Simulation summary

indium monobismuthide (InBi) (#186), (10-11) face, a half layer of In termination above In and Bi and, on the other side, a half layer of In termination above Bi by r2SCAN+rVV10 -> mean surface energy 0.50 J/m², mean tensile surface stress averaged over directions 0.7 N/m
Ag2CuAsO4 (#1), (001) face, a half layer of Cu termination above a half layer of Ag and 2 O and, on the other side, a half layer of Ag termination above a half layer of Cu and O by r²SCAN -> mean surface energy 0.47 J/m², mean tensile surface stress averaged over directions -0.9 N/m
Sc5SiSe5 (#12), (20-1) face, Sc2Se3 termination above Sc3SiSe2 and, on the other side, Sc3SiSe2 termination above Sc2Se3 by r²SCAN -> mean surface energy 0.62 J/m², mean tensile surface stress averaged over directions 1.3 N/m